{"formula": "triclinic CrCaP2O7", "sg": "P-1", "xc": "Boltzmann equation in the hybrid HSE06", "remark": "without scattering by spins", "ratio of the best direction's lattice thermal conductivity to the worst's at 600 K by the Boltzmann equation in HSE06": 1.52, "lattice thermal conductivity in its worst direction at 600 K by the Boltzmann equation in HSE06 [W/(m K)]": 1.67, "mean lattice thermal conductivity in HSE06 at 600 K [W/(m K)]": 2.2}